HSE predicts that Mg₂CrTaN₄ (magnesium chromium tantalum nitride) [P2/m, no. 10] has a cell volume of 79.60 Å³, a number of atoms in the cell of 8 and a volume per atom of 9.950 Å³.

r²SCAN gives Sc₄Zr₃TaN₈ (scandium zirconium tantalum nitride) [R-3m, no. 166] a cell volume (hexagonal axes, 48 atoms) of 550.6 Å³ and a volume per atom of 11.47 Å³.

GGA-PBE predicts that Sn₂Ge₂SSe₃ [R-3m, no. 166] has a cell volume (hexagonal axes) of 592.8 Å³ and a number of formula units Z of 3.

HSE gives the Co-Ni compound Co₅Ni [P4/mmm, no. 123] a cell volume (6 atoms) of 67.87 Å³ and a volume per atom of 11.31 Å³.

GGA-PBEsol gives BaGeAs [P-6m2, no. 187] a cell volume of 84.62 Å³, a number of atoms in the cell of 3 and a volume per atom of 28.21 Å³.

r2SCAN+rVV10 gives AlSbO₄ (aluminium antimonate) [P2₁2₁2, no. 18] a cell volume (Z = 2) of 120.0 Å³.

PET-OMAD-S (machine-learned potential) predicts that InSH [P-6m2, no. 187] has a cell volume of 42.49 Å³ and a number of atoms in the cell of 3.

SevenNet-0 (machine-learned potential) gives ordered Ge₀.₅Si₀.₅O₂ [Cmmm, no. 65] a cell volume (12 atoms) of 106.4 Å³.